Calculations on BaAl4O7 (Pnma, no. 62) with derived from HSE06, and from the study of self-trapping (r2SCAN, with the carrier's self-interaction removed), with any spin-orbit correction yield a calculated band gap, with any spin-orbit shift, less the depth of the self-trapped hole's level of 3.32 eV.
Calculations on KNaSbAsF10 (P-1, no. 2) with derived from HSE06, and from the study of self-trapping (r2SCAN+rVV10, with the carrier's self-interaction removed), with any spin-orbit correction yield a calculated band gap, with any spin-orbit shift, less the depth of the self-trapped hole's level of 0.45 eV.
Calculations on Ba2OSe (P4/nmm) with derived from HSE06, and from the study of self-trapping (r2SCAN+rVV10, with the carrier's self-interaction removed), with any spin-orbit correction yield a calculated band gap, with any spin-orbit shift, less the depth of the self-trapped hole's level of 2.07 eV.